Computed values

When 4H-niobium(IV) selenide (P-6m2, #187) is calculated with r2SCAN+rVV10, the density of states at the Fermi energy is 0.34 per eV per atom.
When Sr$_2$Pd$_4$PtSn$_3$ (P-4m2, #115) is calculated with r2SCAN, the density of states at the Fermi energy is 0.52 per eV per atom.
When Ba$_2$Pd$_6$SiB (R-3m, #166) is calculated with r2SCAN, the density of states at the Fermi energy is 0.54 per eV per atom.
We ran r2SCAN on Sc$_4$Ru$_3$Ag (P4/mmm, #123) and found that its density of states at the Fermi energy is 0.47 per eV per atom.